First-principles data

MgCoMn2B [#123] / HSE / unit cell volume (Z = 1) 69.83 Å³
LiHgI [#63] / r2SCAN+rVV10 / unit-cell volume 654.2 Å³ / number of atoms in the cell 24
Cu2GeSSe2 [#44] / HSEsol / unit cell volume (Z = 2) 239.1 Å³
Ti4CO [#10] / WC / volume of the unit cell (Z = 1) 74.41 Å³
Ba4PtPd [#12] / r²SCAN / unit-cell volume (Z = 2) 556.4 Å³ / volume per atom 46.37 Å³
AlTi4N3 [P63/mmc] / SCAN / conventional cell volume (Z = 2) 179.0 Å³
Al3Ga4N4P3 [#44] / r²SCAN / unit cell volume (Z = 2) 409.3 Å³ / volume per atom 14.62 Å³
M-type LuTaO4 / r²SCAN / unit-cell volume 284.0 Å³ / number of formula units Z 4
Cs5RbI6 [#164] / GGA-PBEsol / unit cell volume 653.5 Å³ / number of formula units Z 1 / volume per atom 54.45 Å³
MgCd3Te4 [#7] / HSE / cell volume V 558.4 Å³ / number of formula units Z 2
BaMgGeH [#129] / r2SCAN+rVV10 / unit-cell volume (Z = 2) 186.7 Å³
In2GaAlSe6 [Cm] / GGA-PBE / volume of the unit cell 632.6 Å³ / number of atoms in the cell 20 / volume per atom 31.63 Å³